Formula; Space group; Case; Functional; Remark; Result
β-Ga2O3; C2/m; S on O's site next to interstitial Li; HSE06; -; "E_bind for S_O^2+ + Li_i^1+ -> (S_O–Li_i)^3+ (> 0 is attractive) -0.46 eV; E_bind for S_O^0 + Li_i^1+ -> (S_O–Li_i)^1+ (> 0 is attractive) 0.03 eV"
C6H8Cu2I2N2; P-1; -; r2SCAN+rVV10; -; "E_hull 194 meV per atom; crystal binding energy relative to isolated atoms 4.39 eV atom⁻¹; ρ 3.27 g/cm³; ΔEf with SOC -0.102 eV atom⁻¹"
mercury tin chloride HgSnCl2; R-3m, rhombohedral; -; r2SCAN+rVV10; -; formation energy from the elements -0.74 eV atom⁻¹
scandium silver silicide ScAg2Si2; I4/mmm, tetragonal; -; r2SCAN; -; "mean atoms-in-molecules (AIM) charge on Sc 1.60 e; mean atoms-in-molecules (AIM) charge on Ag -0.33 e; mean atoms-in-molecules (AIM) charge on Si -0.47 e"
ordered MoS0.5SeTe0.5; -; As_Se (site 2 of 2) in a sheet, 1 out of 12; HSE06; doubtful; workfunction 5.03 eV
Ba5RhPd; C2/c; -; r2SCAN; -; "Ba-5d N(EF) per eV per Ba atom 0.65; Rh-4d N(EF) per eV per Rh atom 0.12; Pd-4d N(EF) per eV per Pd atom 0.042"
amorphous (GeO2)0.738(La2O3)0.026(TeO2)0.236; -; -; r2SCAN+rVV10; "a learned potential made the glass; this method failed its lab check; its conductivities tend to be low"; Allen-Feldman thermal conductivity at 600 K 0.620 W/m-K
Cu2PdGa; P4/mmm; -; r2SCAN; -; theoretical band gap Eg 0.00 eV